Simulation summary

Calculations on Au8Ga (space group Immm) with DFT-r2SCAN (remark: metallic, and in good metals electrons carry most of the heat) yield a Pugh ratio (K/G) of 14.0, a speed of longitudinal sound waves of 3.03 km s⁻¹, a transverse sound velocity of 0.77 km s⁻¹, a mean sound speed of 0.88 km s⁻¹, a Debye temperature θD of 101 K and an amorphous limit of the lattice thermal conductivity of 0.38 W/(m K). With DFT-r2SCAN, we obtain for Cu5CsSe3 (space group Pmma, orthorhombic) a Pugh ratio (K/G) of 2.67, a speed of longitudinal sound waves of 2.88 km s⁻¹, a transverse sound velocity of 1.44 km s⁻¹, a mean sound speed of 1.62 km s⁻¹, a Debye temperature θD of 176 K and an amorphous limit of the lattice thermal conductivity of 0.43 W/(m K). Calculations on In4CuZr5 (space group P4/mmm, tetragonal) with DFT-r2SCAN (remark: metallic, and in good metals electrons carry most of the heat) yield a Pugh ratio (K/G) of 2.05, a speed of longitudinal sound waves of 4.70 km s⁻¹, a transverse sound velocity of 2.56 km s⁻¹, a mean sound speed of 2.85 km s⁻¹, a Debye temperature θD of 308 K and an amorphous limit of the lattice thermal conductivity of 0.72 W/(m K). Calculations on InSb3Te6 (space group P21/m, monoclinic) with r2SCAN+rVV10 yield a Pugh ratio (K/G) of 3.32, a speed of longitudinal sound waves of 2.41 km s⁻¹, a transverse sound velocity of 1.12 km s⁻¹, a mean sound speed of 1.26 km s⁻¹, a Debye temperature θD of 115 K and an amorphous limit of the lattice thermal conductivity of 0.25 W/(m K). Calculations on Sn4In3Mg2 (space group C2/m, monoclinic) with DFT-r2SCAN (remark: metallic, and in good metals electrons carry most of the heat) yield a Pugh ratio (K/G) of 2.84, a speed of longitudinal sound waves of 2.80 km s⁻¹, a transverse sound velocity of 1.37 km s⁻¹, a mean sound speed of 1.54 km s⁻¹, a Debye temperature θD of 153 K and an amorphous limit of the lattice thermal conductivity of 0.35 W/(m K). Calculations on W2ScAgO8 (space group C2/c, monoclinic) with DFT-r2SCAN yield a Pugh ratio (K/G) of 2.90, a speed of longitudinal sound waves of 5.06 km s⁻¹, a transverse sound velocity of 2.46 km s⁻¹, a mean sound speed of 2.76 km s⁻¹, a Debye temperature θD of 356 K and an amorphous limit of the lattice thermal conductivity of 1.0 W/(m K). Calculations on AuCuPdMg3Y3 (space group P-6, hexagonal) with DFT-r2SCAN (remark: metallic, and in good metals electrons carry most of the heat) yield a Pugh ratio (K/G) of 3.18, a speed of longitudinal sound waves of 4.13 km s⁻¹, a transverse sound velocity of 1.95 km s⁻¹, a mean sound speed of 2.19 km s⁻¹, a Debye temperature θD of 233 K and an amorphous limit of the lattice thermal conductivity of 0.57 W/(m K). With DFT-r2SCAN, we obtain for Mo3Nb2Ti3 (space group Immm, orthorhombic) (remark: metallic, and in good metals electrons carry most of the heat) a Pugh ratio (K/G) of 4.46, a speed of longitudinal sound waves of 5.27 km s⁻¹, a transverse sound velocity of 2.19 km s⁻¹, a mean sound speed of 2.48 km s⁻¹, a Debye temperature θD of 290 K and an amorphous limit of the lattice thermal conductivity of 0.83 W/(m K).